Simulation summary

r2SCAN gives Y2MgAu4Si3 (space group P-4m2) a convex hull distance ΔE_hull of 52 meV atom⁻¹, an atomization energy per atom of 4.42 eV atom⁻¹, a D(EF) of 0.29 per eV per atom, a bare electronic specific heat coefficient γ of 6.9 mJ/(mol K²), a density of 9.39 g/cm^3 and an E_form (SOC) of -0.691 eV atom⁻¹.

r2SCAN+rVV10 predicts that Gd2GeI2 (space group P-3m1) has a Cv (T = 50 K) of 65.0 J/(mol K), a Cv (T = 100 K) of 102.0 J/(mol K), a Cv (T = 200 K) of 118.5 J/(mol K), a Cv (T = 298 K) of 121.5 J/(mol K), a Cv (T = 600 K) of 124.0 J/(mol K) and a Cv (T = 1000 K) of 124.5 J/(mol K).

r2SCAN+rVV10 gives BaSrPtGe (space group R3m) a convex hull distance ΔE_hull of 101 meV atom⁻¹, an atomization energy per atom of 4.34 eV atom⁻¹, a D(EF) of 0.46 per eV per atom, a bare electronic specific heat coefficient γ of 4.32 mJ/(mol K²), a density of 5.74 g/cm^3 and an E_form (SOC) of -0.734 eV atom⁻¹.

r2SCAN gives Cu4SiP8 (space group I41/a) a 50 K vibrational entropy of 27 J/(mol K), a 100 K vibrational entropy of 95 J/(mol K), a 200 K vibrational entropy of 226 J/(mol K), a 298 K vibrational entropy of 329 J/(mol K), a 600 K vibrational entropy of 536 J/(mol K) and a 1000 K vibrational entropy of 697 J/(mol K).